Simulation summary

With r²SCAN, we obtain for Pb2RuLa4 (space group I-42d) a Fermi velocity v_F of 1.72 10⁵ m/s.
Calculations on RuLuB2 (space group Pnma) with r²SCAN yield a Fermi velocity v_F of 1.82 10⁵ m/s.
With r²SCAN, we obtain for Co2LiGe (space group Fm-3m) a Fermi velocity v_F of 5.61 10⁵ m/s.